Task: estimate the r2SCAN+U+rVV10 shifted to the HSE06 gap result for TlPb2MnCl8 (No. 10).
Answer: calculated absorption onset energy minus bandgap 0.31 eV, E_onset (direct absorption, α = 10/μm) 0.95 eV, direct-transition absorption coefficient α(589 nm) 4.8 per μm and ideal solar cell efficiency for a 0.5 μm thick absorber with direct absorption only 12.3 %

Q: What does r2SCAN meta-GGA give for La2OS2 (No. 62)?
A: The phonon free energy Fph(50 K) is 37 meV/atom, the phonon free energy Fph(100 K) is 33 meV/atom, the phonon free energy Fph(200 K) is 16 meV/atom, the phonon free energy Fph(298 K) is -11 meV/atom, the phonon free energy Fph(600 K) is -136 meV/atom and the phonon free energy Fph(1000 K) is -360 meV/atom.

Task: estimate the HSE06 hybrid DFT result for BaSr2F6 (No. 139).
Answer: calculated minimum direct energy gap 8.80 eV and bandgap calculated with spin–orbit coupling (SOC) 8.65 eV

Task: estimate the HSE06 hybrid DFT result for Rb2NaNpF6 (P-1).
Answer: calculated minimum direct energy gap 2.69 eV